Calculations on N substituting for O in Cs2RbOCl [Cmcm] (1 in 6) with DFT-PBEsol yield a net spin magnetic moment per cell of 1 Bohr magnetons and a largest atomic spin magnetic moment of 0.910 Bohr magnetons.

Calculations on Ba$_{4}$PdTi$_{2}$O$_{10}$ [#64] with DFT-r2SCAN yield an average phonon frequency of the Ba atoms of 99 cm⁻¹, an average phonon frequency of the Pd atoms of 261 cm⁻¹, an average phonon frequency of the Ti atoms of 329 cm⁻¹ and an average phonon frequency of the O atoms of 385 cm⁻¹.

With r2SCAN+rVV10, we obtain for Ba$_{2}$RhPtN [#123] a plasma energy ħω_p of 0.48 eV, a Fermi velocity v$_{F}$ (rms) of 3.01 ×10⁵ m/s, a ρ$_{0λ}$ product of 790 ×10⁻¹⁶ Ω m², a minimum plasma frequency of 0.28 eV, an ω$_{p}$,max of 0.72 eV and a resistivity × MFP along the best axis of 332 ×10⁻¹⁶ Ω m².

With DFT-r2SCAN, we obtain for Mn$_{2}$CoPd$_{2}$ [#139] a G-modulus of 65 GPa and a Young's modulus of 170 GPa.

Calculations on Bi$_{4}$V$_{2}$O$_{11}$ [#2] with DFT-r2SCAN yield an energy above the ground-state hull of 11 meV per atom, an atomization energy per atom of 4.80 eV atom⁻¹, a crystallographic density D$_{x}$ of 7.41 g/cc and a formation energy with SOC of -1.758 eV atom⁻¹.

With DFT-r2SCAN, we obtain for Y$_{2}$Rh$_{6}$P [#225] a color coordinate L* of 81, a CIE 1976 a* coordinate of -3, a b* of 10 and a C* of 11.

With r2SCAN+rVV10 with HSE06 band edges, we obtain for a missing selenium atom in Ag$_{2}$Ga$_{2}$Te$_{3}$Se [#5] a number of unpaired spins in charge state +2 of 0.00, a number of unpaired spins in charge state 0 of 0.00, a number of unpaired spins in charge state -1 of 1 and a number of unpaired spins in charge state -2 of 0.00.

Calculations on Ba$_{2}$AuAs [#166] with PET-MAD-S 1.6+D3(BJ) (machine-learned potential) yield a minimum optical phonon frequency ω$_{min}$ at the Γ point (imaginary modes negative) of 57.51 cm⁻¹.